Crystal; Symmetry; Functional; Result
TaNi₁₅Cu₄; P4/mmm, no. 123; r2SCAN meta-GGA; "resistivity–mean free path product along the worst axis 23.6 ×10⁻¹⁶ Ω m²; spin polarization P of the electric current 29 %"
MgPdPt₂; P4/mmm, no. 123; r2SCAN meta-GGA; resistivity–mean free path product along the worst axis 6.68 ×10⁻¹⁶ Ω m²
Er₃CoSi₃; C2/m, no. 12; r2SCAN meta-GGA; resistivity–mean free path product along the worst axis 49.7 ×10⁻¹⁶ Ω m²
Hf4NS5; C2/m; r2SCAN meta-GGA; resistivity–mean free path product along the worst axis 133 ×10⁻¹⁶ Ω m²